First-principles data

formula  space group  method  result
orthorhombic CdGaNO  Pca21, #29  r²SCAN  main component V_zz of the EFG tensor at Cd -11.5 ×10²¹ V/m²; Cd-site field-gradient asymmetry parameter 0.32; main component V_zz of the EFG tensor at Ga 5.78 ×10²¹ V/m²; Ga-site field-gradient asymmetry parameter 0.06; Ga quadrupolar coupling magnitude 23.9 MHz; highest ν_NQR(Ga) 11.9 MHz
orthorhombic P2SbSc4  Cmcm, #63  r²SCAN  main component V_zz of the EFG tensor at Sb -10.2 ×10²¹ V/m²; Sb-site field-gradient asymmetry parameter 0.61; Sb quadrupolar coupling magnitude 134 MHz; highest ν_NQR(Sb) 37.9 MHz; main component V_zz of the EFG tensor at P -1.02 ×10²¹ V/m²; P-site field-gradient asymmetry parameter 0.15
orthorhombic Fe2GaLa2  Immm, #71  r²SCAN  main component V_zz of the EFG tensor at La -7.60 ×10²¹ V/m²; La-site field-gradient asymmetry parameter 0.96; La quadrupolar coupling magnitude 37.8 MHz; highest ν_NQR(La) 7.30 MHz; main component V_zz of the EFG tensor at Fe -3.49 ×10²¹ V/m²; Fe-site field-gradient asymmetry parameter 0.63
monoclinic LiPaSe3  C2/c, #15  r2SCAN+rVV10  main component V_zz of the EFG tensor at Pa 9.20 ×10²¹ V/m²; Pa-site field-gradient asymmetry parameter 0.58